| Formula | Symmetry | Functional | Result |
|---|---|---|---|
| stannous chlorofluoride | P212121, #19 | r2SCAN+rVV10 | unit cell volume 253.1 Å³; number of formula units Z 4 |
| LaNi4Zn8 | I4/mmm, #139 | r2SCAN meta-GGA | unit cell volume (26 atoms) 370.5 Å³; volume per atom 14.25 Å³ |
| B3N2Sb | P3m1, #156 | r2SCAN meta-GGA | unit cell volume (6 atoms) 61.70 Å³; volume per atom 10.28 Å³ |
| CuZr2(AsO4)3 | R-3c, #167 | r2SCAN meta-GGA | unit cell volume (hexagonal axes) 1625 Å³; number of atoms in the cell 108 |
| CuIn2 | Fm-3m, #225 | HSE06 hybrid DFT | unit cell volume (12 atoms) 255.8 Å³ |
| Sr4Ru2CoNiSi4 | P1 | DFT (PBEsol) | unit cell volume (Z = 2) 548.8 Å³; volume per atom 22.87 Å³ |
| Ac2ZrSe5 | Pnma, #62 | r2SCAN meta-GGA | unit cell volume (32 atoms) 857.6 Å³ |
| antifluorite dimagnesium stannide | Fm-3m, #225 | DFT-LDA | unit cell volume (Z = 4) 295.9 Å³ |
| KZnPd2F8 | P-1 | r2SCAN meta-GGA | unit cell volume (Z = 1) 175.8 Å³ |
| hafnium titanate | Pmn21, #31 | DFT (PBE) | unit cell volume (12 atoms) 227.4 Å³ |
| TaNi | R-3m | r2SCAN meta-GGA | unit cell volume (hexagonal axes) 1088 Å³; number of atoms in the cell 78 |
| SAt | P-1 | PET-MAD-S 1.6+D3(BJ) (machine-learned potential) | unit cell volume 149.4 Å³; number of formula units Z 2 |
| SrPb2Zr3F18 | Immm | r2SCAN meta-GGA | unit cell volume (48 atoms) 1064 Å³ |
| Mn6Pd6Ge5 | P-62m, #189 | DFT (PBE) | unit cell volume (Z = 1) 258.1 Å³ |
| Ta3Zr3VBi2 | P-62m, #189 | DFT (PBEsol) | unit cell volume 182.5 Å³; number of formula units Z 1 |
| HfPtS2Te2 | Pm, #6 | PBE+D3(BJ) | unit cell volume (Z = 1) 138.5 Å³ |